Calculated properties

r2SCAN gives NbW [Cmm2] a volume per atom of 16.8 Å3/atom.